First-principles data

AlAsB2P2 [I-4m2] | PET-OMAD-S (machine-learned potential) (remark: without LO-TO splitting) | maximum zone-center phonon frequency (no LO-TO splitting) 686 cm⁻¹
AsMgPSn [Pna2_1] | hybrid DFT (HSE06) | calculated lowest direct bandgap 1.80 eV